| formula | symmetry | system | method | remark | result | observed |
|---|---|---|---|---|---|---|
| orthorhombic ordered HfS0.5Se0.5Te | No. 25 | at a pressure of 0.5 GPa | DFT (r2SCAN) | - | lattice constant a 3.812 Å; lattice constant b 12.19 Å; c-axis lattice parameter 7.421 Å; density ρ 6.966 g cm⁻³; avg. NN distance r$_{NN}$ 2.618 Å; min. Se–1NN distance 2.513 Å | - |
| Zr$_{2}$FeIr | No. 225 | - | r2SCAN + SOC | - | orbital magnetic moment of zirconium with spins along the a axis -0.021 μ_B; orbital magnetic moment of iron with spins along the a axis 0.013 μ_B; orbital magnetic moment of iridium with spins along the a axis 0.031 μ_B | - |
| Li$_{5}$MgHf$_{18}$N$_{24}$ | No. 65 | - | DFT (r2SCAN) | - | density ρ 11.19 g cm⁻³; formation energy with respect to competing phases 7 meV per atom; E$_{coh}$ per atom 6.80 eV atom⁻¹; DOS at the Fermi level 0.14 per eV per atom | - |
| In$_{4}$Se$_{3}$ | No. 58 | - | r2SCAN+rVV10 | - | calculated band gap E$_{g}$ 0.4 eV | band gap 0.65 eV |
| CoAuCu | No. 156 | +3% isotropic strain within the (11$\bar{2}$0) plane | MS-B86bl | - | electronic DOS in a window of about ±0.2 eV centered on the Fermi energy 0.685 states/eV per atom; avg. Fermi velocity v$_{F}$ 4.456 10⁵ m/s; spin polarisation in the vicinity of the Fermi level -54.74 %; maximum site-projected spin moment 1.856 μ_B; E(ε) − E(0) 16.12 meV per atom; avg. in-plane stress (+ = tension) 6.491 GPa | - |
| Ni$_{2}$Mo$_{3}$O$_{8}$ | No. 186 | - | r2SCAN+U | - | net magnetic moment μ 0.3 Bohr magnetons per atom | - |
| KGdTe$_{4}$ | No. 125 | - | r2SCAN+rVV10 | - | mean onsite force constant of the potassium atoms 27 N/m; mean onsite force constant of the gadolinium atoms 101 N/m; mean onsite force constant of the tellurium atoms 83 N/m | - |
| Th$_{2}$N$_{2}$S | No. 164 | T/K = 300 | DFT (r2SCAN) | - | phononic part of the thermal conductivity for heat flow along the crystallographic a axis 20 W/m·K; lattice thermal conductivity along [010] 20 W/m·K; lattice part of the thermal conductivity along c 10 W/m·K | - |
| cubic YOF | No. 216 | - | DFT (r2SCAN) | - | rigidity modulus 74.0 GPa; E 192 GPa; Poisson's ratio ν 0.29; density ρ 5.28 g cm⁻³; incompressibility K 156 GPa; universal anisotropic index 0.58 | YOF (phase not stated): density 5.18 g/cm³ |
| La$_{4}$N$_{2}$S$_{3}$ | No. 15 | T/K = 600 | DFT (r2SCAN) | - | lattice thermal conductivity 1.0 W/m·K; lattice thermal conductivity κ$_{l}$ in the absence of isotopic disorder 1.0 W/m·K; lattice thermal conductivity κ$_{L}$ for 100 nm grains 0.88 W/m·K; thermal diffusivity of the lattice 0.61 mm²/s; C$_{V}$ per unit volume 1.69 MJ/(m³ K); C$_{v}$-weighted anharmonic phonon linewidth as % of frequency 6.4 | - |
| SrIr2CuGa4 | R-3m | - | DFT (r2SCAN) | - | volume-specific absorption cross-section σ$_{abs}$/V of a small sphere in H₂O (400–700 nm) 23 μm²/μm³; volume-specific absorption cross-section σ$_{abs}$/V of a small sphere in H₂O (700–1350 nm) 4.9 μm²/μm³ | - |
| K$_{2}$MgHg$_{2}$S$_{4}$ | No. 72 | - | hybrid DFT (HSE06) | - | calculated direct band gap 3.25 eV | - |
| Na2CdSe2 | P3m1 | - | r2SCAN+rVV10 | - | in-plane electron effective mass m*$_{ab}$ 0.14 m0; conduction-band effective mass along c 0.17 m0 | - |
| Mg2YSbO6 | R3 | - | HSEsol | - | electron band mass 0.42 m0 | - |
| ThSe$_{2}$ | No. 62 | - | r2SCAN + SOC | The undoped crystal's own electrons and holes change the coefficient by 10 μV/K or more up to 10¹⁸ per cm³ at 900 K, and the second set's often at heavier doping and lower temperature too. Those values hang on the gap, and on giving electrons and holes the same relaxation time. r2SCAN usually makes a gap too narrow. HSE06 gives these bands a gap of 1.03 eV | thermoelectric power of the undoped crystal parallel to the b axis at 600 K 184 uV/K; thermoelectric power of the undoped crystal parallel to the b axis at 900 K 127 uV/K; undoped c-axis Seebeck coefficient at 600 K 45 uV/K | - |
| CuPtPS$_{2}$ | No. 36 | electrons in the conduction band | HSE06 + SOC | - | peak relaxation-time-normalized power factor at room temperature 21 ×10¹⁰ W/(m K² s); peak relaxation-time-normalized power factor at 600 K 55 ×10¹⁰ W/(m K² s); peak relaxation-time-normalized power factor at 900 K 79 ×10¹⁰ W/(m K² s) | - |
| Ca$_{2}$Ag$_{3}$Ga$_{4}$Al | No. 115 | - | DFT (r2SCAN) | - | unsigned quadrupole coupling constant (QCC) of Al 3.09 MHz; Al NQR frequency ν$_{NQR}$ (highest line) 0.927 MHz | - |
| Cs$_{3}$La$_{2}$BiSe$_{6}$ | No. 12 | - | r2SCAN+rVV10 | - | electron band mass 0.68 m0 | - |
| Zr$_{2}$Pt$_{2}$Ge | No. 127 | - | DFT (r2SCAN) | - | rigidity modulus 41.4 GPa; E 114 GPa; Poisson's ratio ν 0.38; density ρ 11.4 g cm⁻³; incompressibility K 163 GPa; universal anisotropic index 1.7 | - |
| Ba$_{2}$RuRhGa$_{6}$ | No. 71 | - | DFT (r2SCAN) | - | unsigned quadrupole coupling constant (QCC) of Ru 53.1 MHz; Ru NQR frequency ν$_{NQR}$ (highest line) 14.6 MHz; EFG V$_{zz}$ (Rh) -4.26 ×10²¹ V/m²; asymmetry parameter η of the Rh EFG tensor 0.27 | - |
| ZnCN$_{2}$ | No. 122 | - | HSE06 with spin-orbit coupling where it matters, at 300 K | - | valence-band DOS effective mass m$_{d}$* from HSE06 8.00 m0 | - |
| perovskite RbCaH$_{3}$ | - | - | DFT (r2SCAN) | - | Fröhlich coupling constant α for electrons 2.29; polaron binding energy E$_{pol}$ (electron) 198 meV; polaronic electron mass 0.82 m0; Fröhlich coupling constant α for holes 4.88; E$_{bind}$ of the hole polaron 440 meV; m* (hole polaron) 11 m0 | - |
| Sr$_{2}$AuAs | No. 166 | - | rMS-RPBEl | - | harmonic mean of the directional hole effective masses 0.611 m0 | - |
| SrZnSnSe$_{4}$ | No. 40 | - | r2SCAN+rVV10 | - | average Bader volume of Sr 20.1 Å^3; average Bader volume of Zn 14.8 Å^3; average Bader volume of Sn 19.6 Å^3; average Bader volume of Se 34.7 Å^3 | - |